Be2CdSSe2 (Cmc2_1, #36) by PBE0 -> lowest optical phonon frequency at Γ (imaginary shown as negative) 64.16 cm-1